Computed values

With PBE, we obtain for orthorhombic Sr2OCl2 [No. 65] a cell volume V of 246.9 Å³ and a number of formula units Z of 2.
With PBEsol, we obtain for tetragonal Ti2CoAl3 [No. 123] a cell volume V (Z = 1) of 85.50 Å³.
Calculations on Ta3TiC4 [Pm-3m] with HSE06 yield a cell volume V (Z = 1) of 86.07 Å³.
With r2SCAN, we obtain for tetragonal Ba2YFe3O8 [No. 123] a cell volume V of 182.4 Å³ and a number of formula units Z of 1.
With r2SCAN, we obtain for orthorhombic La4Rh8P9 [No. 63] a cell volume V of 1439 Å³, a number of formula units Z of 4 and a volume per atom of 17.13 Å³.
Calculations on MnFeSc2O6 [P321] with r2SCAN+U yield a cell volume V (30 atoms) of 332.4 Å³ and a volume per atom of 11.08 Å³.
With r2SCAN, we obtain for orthorhombic CaRhAl [No. 62] a cell volume V of 232.1 Å³ and a number of atoms in the cell of 12.
Calculations on ScAlGe [P-62m] with PBEsol yield a cell volume V of 157.6 Å³, a number of formula units Z of 3 and a volume per atom of 17.51 Å³.
Calculations on cubic nickel(IV) oxide [No. 227] with PBE+D3(BJ) yield a cell volume V (48 atoms) of 496.4 Å³ and a volume per atom of 10.34 Å³.
Calculations on CSi2 [Cm] with GFN1-xTB (tight binding) yield a cell volume V of 343.7 Å³ and a number of atoms in the cell of 24.
With r2SCAN+U, we obtain for RaBaFeTeO6 [C2/m] a cell volume V of 586.4 Å³ and a number of formula units Z of 4.
Calculations on rhombohedral Na2ReI6 [No. 148] with rev-vdW-DF2 yield a cell volume V (hexagonal axes) of 963.7 Å³ and a number of formula units Z of 3.